{"formula": "Pb (fcc (A1), Fm-3m, 4 atoms per cell, 293 K, 99.99% purity, X-ray diffraction)", "source": "lab-measured", "cell volume V": "121.3 Å³, or 30.32 Å³ per atom"}